DFT results

| Crystal | Space group | Functional | Computed E_gap [eV] |
|---|---|---|---|
| Sr3InAs3 | Pnma, #62 | r2SCAN+rVV10 | 0.88 |